Computed values

r2SCAN+U gives NaBiCu2F8 (I422) an average Bader charge of Na of 0.91 e, an average Bader charge of Bi of 2.30 e, an average Bader charge of Cu of 1.42 e and an average Bader charge of F of -0.76 e.
r²SCAN predicts that Ir<sub>5</sub>Hf<sub>3</sub>B<sub>2</sub> (P4/mbm) has an average Bader charge of Hf of 1.91 e, an average Bader charge of Ir of -1.13 e and an average Bader charge of B of -0.04 e.
r2SCAN+rVV10 predicts that Fm-3m HoS (100) on a P-4m2 InGaP<sub>2</sub> (100) [zincblende (110)] substrate (remark: this method failed a lab check: work of separation) has a work of separation of 1.34 J m⁻².
r²SCAN gives a (21-30) slab of LiC<sub>2</sub> (P6/mmm) (remark: perhaps lowered by a distortion) a surface energy of 0.26 J m⁻².
HSE06 gives mobile electrons in NdAsO<sub>4</sub> (neodymium arsenate) (I4<sub>1</sub>/a) a S at carrier concentration 1e+18 cm⁻³ and T = 300 K of -480 μV/K, a S at carrier concentration 1e+19 cm⁻³ and T = 300 K of -301 μV/K, a S at carrier concentration 1e+20 cm⁻³ and T = 300 K of -194 μV/K and a S at carrier concentration 1e+21 cm⁻³ and T = 300 K of -89 μV/K.
r2SCAN+U gives AuCo<sub>2</sub>CuO<sub>4</sub> (P-6m2) a shear modulus of 75 GPa and a Young's modulus of 201 GPa.
HSE06 with spin–orbit coupling predicts that holes in alpha-sodium monouranate has a S at carrier concentration 1e+18 cm⁻³ and T = 300 K of 649 μV/K, a S at carrier concentration 1e+19 cm⁻³ and T = 300 K of 451 μV/K, a S at carrier concentration 1e+20 cm⁻³ and T = 300 K of 257 μV/K and a S at carrier concentration 1e+21 cm⁻³ and T = 300 K of 90 μV/K.
r2SCAN+rVV10 with HSE06 band edges predicts that P63/mmc InSe(0001) on P-3m1 BaMg2P2(0001) has a valence band offset ΔE<sub>v</sub> (positive if lower in the substrate) of -1.06 eV and a conduction band offset ΔE<sub>c</sub> (positive if lower in the substrate) of -1.69 eV.
r2SCAN shifted to the HSE06 gap predicts that LaLuO<sub>3</sub> (lanthanum lutetium oxide) (R-3c) has a refractive index extrapolated to infinite wavelength of 2.01, a high-frequency dielectric constant ε<sub>∞</sub> of 4.05, an index of refraction n for 589 nm light of 2.05, a long-wavelength birefringence of 0.100, an optical birefringence at 589 nm of 0.106 and an Abbe value of 42.
r2SCAN, harmonic predicts that TaGaSrO<sub>5</sub> (C2/c) has a r2SCAN wavenumber of the lowest Γ-point optical phonon (negative when imaginary) of 65 1/cm, a r2SCAN wavenumber of the highest optical mode at Γ excluding the non-analytical term of 913 1/cm, a lowest wavenumber of the cell-doubling phonons calculated with r2SCAN (negative if imaginary) of 36 1/cm, a largest-magnitude imaginary frequency in the r2SCAN phonon spectrum (shown as negative, 0 if none) of 0 1/cm, a highest r2SCAN phonon frequency of 913 1/cm and a r²SCAN mean phonon frequency of 350 1/cm.
r2SCAN+rVV10 gives rock-salt TiC (Fm-3m) a unit cell dimension a of 4.321 Å. Measurements on it find a = 4.329 Å (NaCl (B1) type, stoichiometric composition).
r²SCAN gives GaSrGe (P3m1) a Ga 4s PDOS per atom integrated over occupied states of 1.2, a barycentre of the filled part of the Ga 4s band referenced to the Fermi energy of -7.09 eV, a Ga 4p PDOS per atom integrated over occupied states of 2.5, a barycentre of the filled part of the Ga 4p band referenced to the Fermi energy of -3.14 eV, a Ge 4s PDOS per atom integrated over occupied states of 1.3 and a barycentre of the filled part of the Ge 4s band referenced to the Fermi energy of -9.09 eV.
r²SCAN predicts that PtWTa<sub>6</sub> (I4/mmm) has an electronic DOS in a window of about ±0.2 eV centered on the Fermi energy of 0.553 states/eV per atom.
r2SCAN with HSE06 band edges predicts that Se<sub>As</sub> in Na<sub>3</sub>As (sodium arsenide) (P6<sub>3</sub>/mmc) (in the growth that favours it most) (remark: further charges may be stable) has a formation energy at the VBM for charge state +1 of -0.74 eV and a formation energy at the VBM for charge state 0 of -0.01 eV.
r2SCAN+U predicts that NiCuK<sub>2</sub>F<sub>6</sub> (P4/mmm) has a site-resolved magnetic moment (Cu) of -0.75 Bohr magnetons and a site-resolved magnetic moment (Ni) of 1.75 Bohr magnetons.
HSE06 gives PtNiTi<sub>6</sub> (Pm-3) (1 + 1 superlattice) a calculated band gap of 0.00 eV.
r²SCAN predicts that AlZn<sub>4</sub>Ba<sub>2</sub>Ge<sub>3</sub> (P-4m2) has a Ge 4s PDOS per atom integrated over occupied states of 1.7, a barycentre of the filled part of the Ge 4s band referenced to the Fermi energy of -8.38 eV, a Ge 4p PDOS per atom integrated over occupied states of 3.9 and a barycentre of the filled part of the Ge 4p band referenced to the Fermi energy of -2.52 eV.
r²SCAN gives EuSn(PO4)2 (C2/m) a saturation magnetization of 0.51 T and a spin polarization ratio at the Fermi level of 82 %.
HSE06 gives MgZnIn2F6 (Fm-3m) a softest optical mode frequency at q = 0 (negative if unstable) of 51.07 1/cm.
r²SCAN predicts that ThH2Se (Pmmn) has a m*<sub>DOS</sub> (electrons) of 1.1 m₀, an effective density of states in the conduction band at 300 K of 2.9e+19 cm^-3, a splitting between the lowest and second-lowest conduction bands of 0.39 eV, a hole effective mass m<sub>p</sub>* of 0.59 m₀, a DOS effective mass m*<sub>DOS</sub> (holes) of 1.1 m₀ and a N<sub>V</sub> (300 K) of 2.9e+19 cm^-3.
HSE06 predicts that Li4Bi2O5 (P-1) has a calculated band gap of 3.55 eV.
r²SCAN predicts that a neutral Zn vacancy in Cs2Zn3S4 (Ibam) (Zn-rich) has a formation enthalpy of 3.55 eV.
r²SCAN gives LaSrON (R3m) an electron polaron coupling constant α of 1.99, a stabilisation energy of the electron polaron of 121 meV, a polaron mass for electrons of 0.96 m₀ and an average ħω_LO of 59 meV.
r²SCAN gives a statistically disordered mixed crystal of Ca<sub>0.5</sub>Sr<sub>0.5</sub>MoO<sub>4</sub> (I4<sub>1</sub>/a) an E<sub>f</sub> of -2.76 eV/atom.